Simulation summary

When cubic RbNa3Pa4S12 (Im-3, No. 204) is calculated with r2SCAN+rVV10, the field gradient's asymmetry (Pa) is 0.00, the field gradient Vzz (S) is 0.44 ×10²¹ V/m², the field gradient's asymmetry (S) is 0.41, the quadrupole coupling size (S) is 0.732 MHz and the highest NQR line (S) is 0.376 MHz.

We ran r²SCAN on orthorhombic ErOsB2 (Pnma, No. 62) and found that its field gradient's asymmetry (B) is 0.96, its quadrupole coupling size (B) is 0.373 MHz and its highest NQR line (B) is 0.213 MHz.

We ran r²SCAN on hexagonal CePtIn (P-62m, No. 189) and found that its field gradient's asymmetry (In) is 0.91.

We ran r2SCAN+U on rhombohedral MnPdF6 (R-3, No. 148) and found that its field gradient's asymmetry (Mn) is 0.02 and its field gradient's asymmetry (F) is 0.15.

When tetragonal CrPt2Cu (I4/mmm, No. 139) is calculated with r²SCAN, the field gradient's asymmetry (Cr) is 0.99, the quadrupole coupling size (Cr) is 4.03 MHz, the highest NQR line (Cr) is 2.32 MHz, the field gradient Vzz (Cu) is -2.12 ×10²¹ V/m² and the field gradient's asymmetry (Cu) is 0.08.

We ran r²SCAN on cubic calcium indium oxide (CaIn2O4) (Fd-3m, No. 227) and found that its field gradient's asymmetry (O) is 0.00, its quadrupole coupling size (O) is 2.24 MHz and its highest NQR line (O) is 0.673 MHz.

We ran r2SCAN+rVV10 on cubic Ca3AsBr3 (Pm-3m, No. 221) and found that its field gradient's asymmetry (Br) is 0.00, its quadrupole coupling size (Br) is 80.1 MHz and its highest NQR line (Br) is 40.1 MHz.

We ran r²SCAN on rhombohedral BaAuAl2 (R-3m, No. 166) and found that its field gradient's asymmetry (Ba) is 0.00, its field gradient Vzz (Al) is 1.86 ×10²¹ V/m² and its field gradient's asymmetry (Al) is 0.00.

When tetragonal Ti2Mn2Ir2ZnAl (P-4m2, No. 115) is calculated with r²SCAN, the field gradient's asymmetry (Mn) is 0.98, the quadrupole coupling size (Mn) is 4.09 MHz, the highest NQR line (Mn) is 1.09 MHz, the field gradient Vzz (Zn) is -0.46 ×10²¹ V/m² and the field gradient's asymmetry (Zn) is 0.24.

When cubic Ga3AlSb4 (P-43m, No. 215) is calculated with r2SCAN+rVV10, the field gradient's asymmetry (Sb) is 0.00, the quadrupole coupling size (Sb) is 84.6 MHz and the highest NQR line (Sb) is 25.4 MHz.

We ran r2SCAN+rVV10 on trigonal iridium ditelluride (IrTe2) (P-3m1, No. 164) and found that its field gradient's asymmetry (Te) is 0.00.

We ran r²SCAN on tetragonal BaCa2Cu (P4/mmm, No. 123) and found that its field gradient's asymmetry (Ba) is 0.00 and its field gradient's asymmetry (Ca) is 0.00.

We ran r²SCAN on KLi4Cu3F12 (Im-3) and found that its field gradient's asymmetry (Cu) is 0.04, its quadrupole coupling size (Cu) is 91.9 MHz, its highest NQR line (Cu) is 46.0 MHz, its field gradient Vzz (F) is 11.9 ×10²¹ V/m² and its field gradient's asymmetry (F) is 0.27.

We ran r²SCAN on filled skutterudite LaCo4Sb12 and found that its field gradient's asymmetry (Sb) is 0.55, its quadrupole coupling size (Sb) is 182 MHz and its highest NQR line (Sb) is 51.9 MHz.

We ran r²SCAN on cubic Ni3VTe4 (P-43m, No. 215) and found that its field gradient's asymmetry (Te) is 0.00.

When tetragonal V2MnFe (P4/mmm, No. 123) is calculated with r²SCAN, the field gradient's asymmetry (Fe) is 0.00.

We ran r²SCAN on cubic ScNi4Sb (F-43m, No. 216) and found that its field gradient's asymmetry (Sb) is 0.00, its quadrupole coupling size (Sb) is 10.1 MHz and its highest NQR line (Sb) is 3.04 MHz.

When tetragonal Ca2Pt5Si2 (P4/mmm, No. 123) is calculated with r²SCAN, the field gradient's asymmetry (Si) is 0.00.

When monoclinic BaAu4Ge2 (C2/m, No. 12) is calculated with r²SCAN, the field gradient's asymmetry (Ba) is 1, the quadrupole coupling size (Ba) is 21.3 MHz, the highest NQR line (Ba) is 12.3 MHz, the field gradient Vzz (Ge) is 8.18 ×10²¹ V/m² and the field gradient's asymmetry (Ge) is 0.05.

When trigonal RbLiTiCl6 (P312, No. 149) is calculated with r2SCAN+rVV10, the field gradient's asymmetry (Ti) is 0.00, the quadrupole coupling size (Ti) is 1.47 MHz, the highest NQR line (Ti) is 0.314 MHz, the field gradient Vzz (Cl) is 8.61 ×10²¹ V/m², the field gradient's asymmetry (Cl) is 0.06 and the quadrupole coupling size (Cl) is 17.0 MHz.

We ran r²SCAN on MoRh4Pt3 (I4/mmm) and found that its field gradient's asymmetry (Mo) is 0.00 and its field gradient Vzz (Rh) is 1.02 ×10²¹ V/m².

We ran r²SCAN on tetragonal HfRhPtAl (I-4m2, No. 119) and found that its field gradient's asymmetry (Hf) is 0.00, its field gradient Vzz (Rh) is -5.87 ×10²¹ V/m² and its field gradient's asymmetry (Rh) is 0.00.

We ran r²SCAN on orthorhombic BaSr2Ge (Cmcm, No. 63) and found that its field gradient's asymmetry (Ba) is 0.49 and its field gradient's asymmetry (Sr) is 0.82.

We ran r²SCAN on tetragonal Y2RuIr3Ga4 (P-4m2, No. 115) and found that its field gradient's asymmetry (Y) is 0.89, its field gradient Vzz (Ru) is 13.8 ×10²¹ V/m², its field gradient's asymmetry (Ru) is 0.00, its quadrupole coupling size (Ru) is 153 MHz and its highest NQR line (Ru) is 46.0 MHz.